Computed values

cubic Fe<sub>4</sub>MnTi (F-43m)
functional: DFT-r2SCAN
energy above hull: 0.0 meV/atom
cohesive energy: 4.55 eV/atom
states at Fermi level: 0.43 per eV per atom
unenhanced Sommerfeld coefficient: 6.06 mJ/(mol K²)
density: 7.01 g/cm³

hexagonal Sn<sub>3</sub>Ir<sub>2</sub>Ti<sub>3</sub> (P-62m)
functional: DFT-r2SCAN
energy above hull: 79 meV/atom
cohesive energy: 5.32 eV/atom
states at Fermi level: 0.57 per eV per atom
unenhanced Sommerfeld coefficient: 10.80 mJ/(mol K²)
density: 10.29 g/cm³
formation energy with spin-orbit coupling: -0.551 eV/atom

orthorhombic UBi<sub>2</sub>TlO<sub>8</sub> (Cmmm)
functional: DFT-r2SCAN
energy above hull: 87 meV/atom
cohesive energy: 4.65 eV/atom
states at Fermi level: 0.18 per eV per atom
unenhanced Sommerfeld coefficient: 5.2 mJ/(mol K²)
density: 8.89 g/cm³
formation energy with spin-orbit coupling: -1.676 eV/atom

monoclinic titanium(IV) carbonate (Ti(CO3)2) (P2<sub>1</sub>/c)
functional: a learned potential, harmonic, at constant volume, without any electrons' part, on a structure that the potential relaxed and DFT didn't
harmonic heat capacity at 298 K by a learned potential: 130.5 J/(mol K)

B19 IrW
functional: DFT-r2SCAN
vibrational entropy (50 K): 5.2 J/(mol K)
vibrational entropy (100 K): 22.2 J/(mol K)
vibrational entropy (200 K): 50.4 J/(mol K)
vibrational entropy (298 K): 69.0 J/(mol K)
vibrational entropy (600 K): 103.2 J/(mol K)
vibrational entropy (1000 K): 128.4 J/(mol K)

ScCo3C (Pm-3m)
functional: DFT-r2SCAN
lowest optical phonon at the zone centre (negative if imaginary): 154.8 cm⁻¹
mean linear thermal expansion coefficient at 300 K: 7.756 10⁻⁶/K
mean Grüneisen parameter at 300 K: 1.659
heat capacity at constant pressure at 300 K: 106.55 J/(mol K)
entropy at 298.15 K: 116.80 J/(mol K)

NiRuZnGe (Pmmm)
functional: DFT-r2SCAN
energy above hull: 72 meV/atom
cohesive energy: 4.27 eV/atom
states at Fermi level: 0.39 per eV per atom
unenhanced Sommerfeld coefficient: 3.68 mJ/(mol K²)
density: 9.73 g/cm³

La6GeSb2Se3 (C2/m)
functional: r²SCAN+rVV10
energy above hull: 25 meV/atom
cohesive energy: 5.43 eV/atom
states at Fermi level: 0.35 per eV per atom
unenhanced Sommerfeld coefficient: 10.0 mJ/(mol K²)
density: 6.21 g/cm³
formation energy with spin-orbit coupling: -1.837 eV/atom

Fe3IrAl4 (P4/mmm)
functional: PBEsol+DMFT
electronic heat capacity coefficient γ: 38.952 mJ/(mol K²)

SrGa2P2 (P63/mmc)
functional: DFT-r2SCAN
entropy at 298.15 K: 151.85 J/(mol K)

tetragonal AlPt<sub>6</sub>Ti (P4/mmm)
functional: DFT-r2SCAN
energy above hull: 0.0 meV/atom
cohesive energy: 6.14 eV/atom
states at Fermi level: 0.50 per eV per atom
unenhanced Sommerfeld coefficient: 9.44 mJ/(mol K²)
density: 17.37 g/cm³
formation energy with spin-orbit coupling: -0.825 eV/atom

tetragonal AuPdSc<sub>2</sub> (P4/mmm)
functional: PBEsol+DMFT
electronic heat capacity coefficient γ: 7.228 mJ/(mol K²)

tetragonal Rb2KNi2F7 (I4/mmm, #139)
functional: r²SCAN+U
isochoric heat capacity (50 K): 64 J/(mol K)
isochoric heat capacity (100 K): 156 J/(mol K)
isochoric heat capacity (200 K): 240 J/(mol K)
isochoric heat capacity (298 K): 269 J/(mol K)
isochoric heat capacity (600 K): 290 J/(mol K)
isochoric heat capacity (1000 K): 296 J/(mol K)

monoclinic InYSi<sub>2</sub>O<sub>7</sub> (C2)
functional: DFT-PBEsol
mean electronic relative permittivity: 3.380
mean linear thermal expansion coefficient at 300 K: 1.778 10⁻⁶/K
mean Grüneisen parameter at 300 K: 0.331
heat capacity at constant pressure at 300 K: 190.0 J/(mol K)
entropy at 298.15 K: 188.1 J/(mol K)
long-wavelength refractive index (mean over directions): 1.838

hexagonal Al<sub>3</sub>CuY<sub>8</sub> (P6<sub>3</sub>mc)
functional: DFT-r2SCAN
energy above hull: 3 meV/atom
cohesive energy: 4.26 eV/atom
states at Fermi level: 0.96 per eV per atom
unenhanced Sommerfeld coefficient: 27.2 mJ/(mol K²)
density: 4.49 g/cm³

epsilon-Al<sub>8</sub>Fe<sub>5</sub>
functional: DFT-r2SCAN
vibrational entropy (50 K): 17 J/(mol K)
vibrational entropy (100 K): 75 J/(mol K)
vibrational entropy (200 K): 211 J/(mol K)
vibrational entropy (298 K): 316 J/(mol K)
vibrational entropy (600 K): 526 J/(mol K)
vibrational entropy (1000 K): 689 J/(mol K)

orthorhombic PdCaSr (Pnma)
functional: DFT-r2SCAN
energy above hull: 83 meV/atom
cohesive energy: 3.08 eV/atom
states at Fermi level: 0.57 per eV per atom
unenhanced Sommerfeld coefficient: 4.02 mJ/(mol K²)
density: 4.25 g/cm³

hexagonal SnInTi<sub>6</sub> (P-6m2)
functional: PBEsol+DMFT
electronic heat capacity coefficient γ: 18.304 mJ/(mol K²)

tetragonal Ga<sub>2</sub>AuSc (P4/mmm)
functional: DFT-r2SCAN
energy above hull: 52 meV/atom
cohesive energy: 3.85 eV/atom
states at Fermi level: 0.37 per eV per atom
unenhanced Sommerfeld coefficient: 3.48 mJ/(mol K²)
density: 9.14 g/cm³
formation energy with spin-orbit coupling: -0.583 eV/atom

tetragonal Sn<sub>2</sub>ZnTb (P4/nmm)
functional: DFT-r2SCAN
remark: 4f levels left out
energy above hull: 27 meV/atom
states at Fermi level: 0.38 per eV per atom
unenhanced Sommerfeld coefficient: 3.64 mJ/(mol K²)
density: 8.26 g/cm³
formation energy with spin-orbit coupling: -0.499 eV/atom

monoclinic WV<sub>2</sub>Te<sub>6</sub> (C2/m)
functional: r²SCAN+rVV10
energy above hull: 131 meV/atom
cohesive energy: 3.97 eV/atom
states at Fermi level: 0.16 per eV per atom
unenhanced Sommerfeld coefficient: 3.33 mJ/(mol K²)
density: 7.45 g/cm³
formation energy with spin-orbit coupling: -0.263 eV/atom

orthorhombic Rh<sub>5</sub>Nb<sub>2</sub>Si (Pbam)
functional: DFT-r2SCAN
energy above hull: 45 meV/atom
cohesive energy: 6.25 eV/atom
states at Fermi level: 0.77 per eV per atom
unenhanced Sommerfeld coefficient: 14.56 mJ/(mol K²)
density: 10.51 g/cm³

monoclinic AgSbTe (C2/m)
functional: r²SCAN+rVV10
energy above hull: 50 meV/atom
cohesive energy: 2.85 eV/atom
states at Fermi level: 0.21 per eV per atom
unenhanced Sommerfeld coefficient: 1.50 mJ/(mol K²)
density: 7.10 g/cm³
formation energy with spin-orbit coupling: -0.023 eV/atom

Y2Sc5Ir3 (Cmc21)
functional: DFT-r2SCAN
energy above hull: 36 meV/atom
cohesive energy: 5.73 eV/atom
states at Fermi level: 1.01 per eV per atom
unenhanced Sommerfeld coefficient: 23.9 mJ/(mol K²)
density: 7.60 g/cm³
formation energy with spin-orbit coupling: -0.754 eV/atom